dicobalt germanide (Co2Ge) (space group Pnma), +1.6% uniaxial strain along [010], other dimensions held / PBEsol+DMFT / Sommerfeld parameter γ 20.055 mJ/(mol K²)
SrTe2F10 (space group C2/c) / r²SCAN+rVV10 / heat capacity Cv at 50 K 74 J/(mol K) / heat capacity Cv at 100 K 150 J/(mol K) / heat capacity Cv at 200 K 237 J/(mol K) / heat capacity Cv at 298 K 276 J/(mol K) / heat capacity Cv at 600 K 309 J/(mol K) / heat capacity Cv at 1000 K 318 J/(mol K)
V2InN (space group P6_3/mmc), on the lattice of Ti2InN / PBEsol+DMFT / Sommerfeld parameter γ 13.804 mJ/(mol K²)
YBiO4 (space group P2/c) / DFT (r2SCAN) / phonon entropy Sph(50 K) 9.6 J/(mol K) / phonon entropy Sph(100 K) 33.6 J/(mol K) / phonon entropy Sph(200 K) 85.2 J/(mol K) / phonon entropy Sph(298 K) 128.4 J/(mol K) / phonon entropy Sph(600 K) 220.2 J/(mol K) / phonon entropy Sph(1000 K) 294.0 J/(mol K)
Au5Sb (space group P-62m) / DFT (r2SCAN) / distance to the convex hull 83 meV per atom / cohesive energy per atom 3.21 eV per atom / total density of states (TDOS) at EF 0.27 per eV per atom / γ_bare 3.90 mJ/(mol K²) / mass per unit volume 16.32 g/cm3 / DFT+SOC formation energy 0.081 eV per atom
Ni2PdF6 (space group P-31m) / r²SCAN+U / heat capacity Cv at 50 K 29.7 J/(mol K) / heat capacity Cv at 100 K 86.4 J/(mol K) / heat capacity Cv at 200 K 160.2 J/(mol K) / heat capacity Cv at 298 K 189.9 J/(mol K) / heat capacity Cv at 600 K 215.1 J/(mol K) / heat capacity Cv at 1000 K 221.4 J/(mol K)
Ba2ZrPtO6 (space group Fm-3m) / PET-OMAD-S (machine-learned potential) / lowest zone-center optical phonon frequency (negative if imaginary) 113.5 cm⁻¹ / direction-averaged CLTE at room temperature 7.583 ×10⁻⁶ K⁻¹ / heat-capacity-weighted average of the mode Grüneisen parameters at room temperature 1.548 / constant-pressure heat capacity (Cp) at room temperature 205.7 J/(mol K) / S(298.15 K) 235.8 J/(mol K)
ScMg3Pt3 (space group Cmmm) / DFT (r2SCAN) / distance to the convex hull 93 meV per atom / cohesive energy per atom 4.62 eV per atom / total density of states (TDOS) at EF 0.35 per eV per atom / γ_bare 5.81 mJ/(mol K²) / mass per unit volume 9.17 g/cm3 / DFT+SOC formation energy -0.848 eV per atom
TaVCrRu (space group P4mm) / DFT (r2SCAN) / distance to the convex hull 54 meV per atom / cohesive energy per atom 5.84 eV per atom / total density of states (TDOS) at EF 0.31 per eV per atom / γ_bare 2.96 mJ/(mol K²) / mass per unit volume 11.44 g/cm3 / DFT+SOC formation energy -0.241 eV per atom
Ta2NbPt8 (space group C2/m) / DFT (r2SCAN) / distance to the convex hull 63 meV per atom / cohesive energy per atom 6.87 eV per atom / total density of states (TDOS) at EF 0.41 per eV per atom / γ_bare 10.7 mJ/(mol K²) / mass per unit volume 19.15 g/cm3 / DFT+SOC formation energy -0.687 eV per atom
Sc6Pd5Ge (space group Immm) / DFT (r2SCAN) / distance to the convex hull 28 meV per atom / cohesive energy per atom 4.93 eV per atom / total density of states (TDOS) at EF 0.60 per eV per atom / γ_bare 16.8 mJ/(mol K²) / mass per unit volume 6.71 g/cm3
YbY2RhPd2Pb3 (space group Amm2) / DFT (r2SCAN) / distance to the convex hull 3 meV per atom / cohesive energy per atom 4.37 eV per atom / total density of states (TDOS) at EF 0.85 per eV per atom / γ_bare 18.00 mJ/(mol K²) / mass per unit volume 10.66 g/cm3 / DFT+SOC formation energy -0.785 eV per atom
Ru5Ge (space group P-3m1), on the lattice of Fe5Ge / PBEsol+DMFT / Sommerfeld parameter γ 15.702 mJ/(mol K²)
Fe2Ni5Pd2 (space group C2/m) / DFT (r2SCAN) / distance to the convex hull 69 meV per atom / cohesive energy per atom 4.60 eV per atom / total density of states (TDOS) at EF 0.67 per eV per atom / γ_bare 14.22 mJ/(mol K²) / mass per unit volume 9.57 g/cm3
MgGaCrS4 (space group Imma) / DFT (r2SCAN) / phonon entropy Sph(50 K) 10.5 J/(mol K) / phonon entropy Sph(100 K) 43.4 J/(mol K) / phonon entropy Sph(200 K) 118.3 J/(mol K) / phonon entropy Sph(298 K) 176.4 J/(mol K) / phonon entropy Sph(600 K) 290.5 J/(mol K) / phonon entropy Sph(1000 K) 378.0 J/(mol K)
Au2S3 (space group Fdd2), temperature: 300 / PET-MAD, anharmonic (SCPH), at 300 K, on a structure that the potential relaxed and DFT didn't / MLIP-based SCPH volume V at room temperature 27.56 Å3/atom / MLP-based SCPH phonon entropy Sph at room temperature 199.0 J/(mol K)